First-principles data

| Compound | Symmetry | System | Method | Result |
|---|---|---|---|---|
| Sr3LaTa3O12 | R3m | - | r²SCAN | mean optical dielectric constant 4.55 |
| Ba2LaInO5 | Cmc21 | - | r²SCAN | E_f -2.77 eV/atom |
| Ir3AuZn4 | I4/mmm | - | r²SCAN | nearest-neighbour bond length d(Ir–Zn) 2.57 angstrom; nearest-neighbour bond length d(Au–Zn) 2.66 angstrom |
| VSb2Se4 | C2/m | at 600 K | r²SCAN+rVV10 | median phonon mean free path for heat conduction 9.7 nm; median group velocity of heat-carrying phonons 1.7 km s⁻¹; κ-weighted median phonon relaxation time 5.0 ps |